Calculated properties

Compound, Symmetry, Method, Result
NaAuGe, Imm2, r2SCAN meta-GGA, Au 5d PDOS at EF (states/eV/Au atom) 0.094; Ge 4s PDOS at EF (states/eV/Ge atom) 0.051; Ge 4p PDOS at EF (states/eV/Ge atom) 0.52
Mn3Pd12Ge, P4/mmm, r2SCAN meta-GGA, Mn 3d PDOS at EF (states/eV/Mn atom) 0.21; Pd 4d PDOS at EF (states/eV/Pd atom) 0.79; Ge 4s PDOS at EF (states/eV/Ge atom) 0.12; Ge 4p PDOS at EF (states/eV/Ge atom) 0.24
Ag2RuLa8N, P-1, r2SCAN meta-GGA, La 5d PDOS at EF (states/eV/La atom) 1.02; La 4f PDOS at EF (states/eV/La atom) 0.098; Ru 4d PDOS at EF (states/eV/Ru atom) 0.32; Ag 4d PDOS at EF (states/eV/Ag atom) 0.044; N 2p PDOS at EF (states/eV/N atom) 0.11
GaFe2, P63/mmc, r2SCAN meta-GGA, Fe 3d PDOS at EF (states/eV/Fe atom) 0.76; Ga 4s PDOS at EF (states/eV/Ga atom) 0.039; Ga 4p PDOS at EF (states/eV/Ga atom) 0.23
Pt5Rh3, P4/mmm, r2SCAN meta-GGA, Rh 4d PDOS at EF (states/eV/Rh atom) 1.49; Pt 5d PDOS at EF (states/eV/Pt atom) 1.00
Co6ZrSi4, P-6m2, r2SCAN meta-GGA, Zr 4d PDOS at EF (states/eV/Zr atom) 0.45; Co 3d PDOS at EF (states/eV/Co atom) 0.59; Si 3p PDOS at EF (states/eV/Si atom) 0.14
Ta3C2P, P63/mmc, r2SCAN meta-GGA, Ta 5d PDOS at EF (states/eV/Ta atom) 0.51; C 2p PDOS at EF (states/eV/C atom) 0.13; P 3p PDOS at EF (states/eV/P atom) 0.16
IrMg2Ca, Pnma, r2SCAN meta-GGA, Ca 3d PDOS at EF (states/eV/Ca atom) 0.35; Ir 5d PDOS at EF (states/eV/Ir atom) 0.35
CuLa2Se, Cmcm, r²SCAN+rVV10, La 5d PDOS at EF (states/eV/La atom) 1.12; La 4f PDOS at EF (states/eV/La atom) 0.15; Cu 3d PDOS at EF (states/eV/Cu atom) 0.091; Se 4p PDOS at EF (states/eV/Se atom) 0.10
La6P3OS2, C2/m, r²SCAN+rVV10, La 5d PDOS at EF (states/eV/La atom) 0.51; La 4f PDOS at EF (states/eV/La atom) 0.092; P 3p PDOS at EF (states/eV/P atom) 0.075; O 2p PDOS at EF (states/eV/O atom) 0.049; S 3p PDOS at EF (states/eV/S atom) 0.054
RbV2Br8, P-1, r²SCAN+U+rVV10, V 3d PDOS at EF (states/eV/V atom) 1.43; Br 4p PDOS at EF (states/eV/Br atom) 0.27
BaNiSi, P213, r2SCAN meta-GGA, Ba 5d PDOS at EF (states/eV/Ba atom) 0.19; Ni 3d PDOS at EF (states/eV/Ni atom) 0.19; Si 3p PDOS at EF (states/eV/Si atom) 0.24